Calculated properties

Within HSE06@PBE, a sheet of Hg2GeO4 [Fddd] (1 layer) is found to have a CBM depth below vacuum of 4.1 eV.
Li5V3Te7O30 [P1] was studied in r²SCAN+U, where its theoretical density equals 5.41 g/cm³ and its energy relative to the most stable decomposition products equals 59 meV atom⁻¹.